DFT results

cubic Ga4W (space group Im-3m, #229) was studied in DFT-r2SCAN, where its total magnetic moment per atom equals 0.00 μ_B/atom.
monoclinic SnLaLiP2 (space group P2_1/c, #14) was studied in DFT-r2SCAN, where its total magnetic moment per atom equals 0.00 μ_B/atom.
cubic AlBaSi (space group P2_13, #198) was studied in DFT-PBE, where its total magnetic moment per atom equals 0.00 μ_B/atom.
orthorhombic TiSr2BaO5 (space group Immm, #71) was studied in DFT-r2SCAN, where its total magnetic moment per atom equals 0.00 μ_B/atom.
Within r2SCAN+rVV10, beta-eucryptite (AlLiSiO4) (space group P6_422, #181) is found to have a total magnetic moment per atom of 0.00 μ_B/atom.
Within DFT-r2SCAN, PtPS (space group P21/c) is found to have a total magnetic moment per atom of 0.00 μ_B/atom.
rhombohedral TaScMn2O6 (space group R3, #146) was studied in r2SCAN+U, where its total magnetic moment per atom equals 0.00 μ_B/atom.
Within r2SCAN+rVV10, InZr2N MAX phase is found to have a total magnetic moment per atom of 0.00 μ_B/atom.
Within DFT-HSE06, MgCl2 (space group Pnma) is found to have a total magnetic moment per atom of 0.00 μ_B/atom.
monoclinic Sc4CI4Cl (space group C2/m, #12) was studied in r2SCAN+rVV10, where its total magnetic moment per atom equals 0.00 μ_B/atom.
defect chalcopyrite CdGa2Te4 (space group I-4) was studied in DFT-PBE, where its total magnetic moment per atom equals 0.00 μ_B/atom.
cubic ZnRuMg2 (space group Fm-3m, #225) was studied in DFT-r2SCAN, where its total magnetic moment per atom equals 0.00 μ_B/atom.
Mo3Ru (space group Pm-3n) was studied in DFT-r2SCAN, where its total magnetic moment per atom equals 0.00 μ_B/atom.
monoclinic TiDyO3Cl (space group C2/m, #12) was studied in DFT-r2SCAN (remark: 4f moments left out), where its total magnetic moment per atom equals 0.00 μ_B/atom.
Within DFT-r2SCAN, triclinic NbMnO4 (space group P-1, #2) is found to have a total magnetic moment per atom of 0.00 μ_B/atom.
Within r2SCAN+rVV10, tetragonal PtLuTe (space group P4/nmm, #129) is found to have a total magnetic moment per atom of 0.00 μ_B/atom.